| crystal | space group | method | remark | magnetic moment per formula unit [μB] |
|---|---|---|---|---|
| Bi2 I1 O4 Y1 | P4/mmm, No. 123 | r2SCAN meta-GGA | - | 0.00 |
| Hf1 Mg1 N2 | I4_1/amd, No. 141 | HSE06 hybrid DFT | - | 0.00 |
| LiBiO3 | Pccn | r²SCAN0 | - | 0.00 |
| tetragonal BiOI | P4/nmm, No. 129 | r²SCAN+rVV10 | - | 0.00 |
| Dy3 Ga8 Ni3 | Immm, No. 71 | r2SCAN meta-GGA | 4f moments left out | 0.00 |
| Cr1 Mn2 V3 | P4/mmm, No. 123 | r2SCAN meta-GGA | - | 0.83 |
| Tl2Pt3S4 | C2/m | r²SCAN+rVV10 | - | 0.00 |
| AlOBr | Pmmn | r²SCAN+rVV10 | - | 0.00 |
| Sr3Ta5O15 | P4/mbm | r2SCAN meta-GGA | - | 0.00 |
| Ba1 F5 Zn1 | Immm, No. 71 | r2SCAN meta-GGA | - | 1.00 |
| Ca7 O27 Ta8 | R3m, No. 160 | r2SCAN meta-GGA | - | 0.00 |
| As1 Cu1 K1 Na1 O4 | I-4, No. 82 | r²SCAN+rVV10 | - | 0.00 |
| Hg1 Rb2 Te2 | Cmc2_1, No. 36 | r²SCAN+rVV10 | - | 0.00 |
| RhCo7 | Fmmm | r2SCAN meta-GGA | another spin order may be lower | 13.94 |
| Co1 Li4 O6 Te1 | C2, No. 5 | r2SCAN meta-GGA | - | 3.0 |
| Br1 K1 | Pm-3m, No. 221 | r2SCAN meta-GGA | - | 0.00 |